## Li2AcNpF8 (I-4)
r2SCAN meta-GGA results
volume of the conventional unit cell: 337.4 Å³
number of atoms in the cell: 24
volume per atom: 14.06 Å³

## Na3WO4Cl (P4/nmm)
PBE0 results
volume of the unit cell: 302.9 Å³
number of formula units Z: 2

## AlGaP2 (P3m1, trigonal)
r2SCAN meta-GGA results
conventional cell volume: 81.71 Å³
number of formula units Z: 1

## Ni4Ir4Zr3Hf (Cm, monoclinic)
DFT (PBEsol) results
conventional cell volume: 372.4 Å³
number of formula units Z: 2

## ZnIrY2 (P4/mmm, tetragonal)
r²SCAN+rVV10 results
cell volume: 83.99 Å³
number of formula units Z: 1

## Nb2TaSr4LiO12 (I4/mmm, tetragonal)
r2SCAN meta-GGA results
unit-cell volume (Z = 2): 521.5 Å³

## rock-salt ZrN (Fm-3m, cubic)
DFT (PBE) results
unit cell volume: 97.38 Å³
number of formula units Z: 4

## CuGe2As3 (Cc)
HSEsol results
cell volume: 513.5 Å³
number of atoms in the cell: 24

## ScNi2Al2Si (P3m1)
r2SCAN meta-GGA results
volume of the conventional unit cell: 86.64 Å³
number of formula units Z: 1
volume per atom: 14.44 Å³

## CuPa (Pm-3m, cubic)
r2SCAN meta-GGA results
unit cell volume (2 atoms): 38.86 Å³
volume per atom: 19.43 Å³

## EuC6 (P63/mmc)
r2SCAN meta-GGA results
unit cell volume: 154.0 Å³
number of atoms in the cell: 14
volume per atom: 11.00 Å³

## Zn4W2Ti5Hf (I4/mmm, tetragonal)
HSEsol results
unit cell volume: 377.8 Å³
number of formula units Z: 2
volume per atom: 15.74 Å³

## InSc3S6 (I4_1/amd, tetragonal)
r²SCAN+rVV10 results
unit cell volume (80 atoms): 1817 Å³
volume per atom: 22.71 Å³

## Cs4RbI3Br2 (P4/mmm, tetragonal)
PET-MAD-S 1.6+D3(BJ) (machine-learned potential) results
volume of the conventional unit cell: 429.3 Å³
number of atoms in the cell: 10

## chalcopyrite CdGeP2
MS-PBEl results
unit cell volume: 363.6 Å³
number of atoms in the cell: 16

## Pt3PdY2Si4 (P-4m2, tetragonal)
r2SCAN meta-GGA results
unit cell volume (Z = 1): 171.4 Å³
volume per atom: 17.14 Å³

## beta-MoB (Cmcm, orthorhombic)
r2SCAN meta-GGA results
unit cell volume (8 atoms): 82.48 Å³
volume per atom: 10.31 Å³

## AlCo2Ge (P4/mmm, tetragonal)
HSE06 hybrid DFT results
cell volume V (4 atoms): 46.26 Å³

## SnGe (P63/mmc)
DFT (PBE) results
volume of the conventional unit cell: 100.1 Å³
number of formula units Z: 2

## Ga2InSb3As6 (P3m1, trigonal)
rev-vdW-DF2 results
conventional cell volume: 350.1 Å³
number of formula units Z: 1

## half-Heusler PdScSb
DFT (PBEsol) results
conventional cell volume: 249.3 Å³
number of formula units Z: 4
volume per atom: 20.78 Å³

## TaTiGe (I4/mmm, tetragonal)
PET-OMat-S (machine-learned potential) results
cell volume: 207.2 Å³
number of atoms in the cell: 12
volume per atom: 17.27 Å³

## KLi2F3 (Immm)
r2SCAN meta-GGA results
unit-cell volume (Z = 2): 136.6 Å³
volume per atom: 11.38 Å³

## Si2CGe (P-4m2, tetragonal)
DFT-LDA results
cell volume V: 58.23 Å³
number of atoms in the cell: 4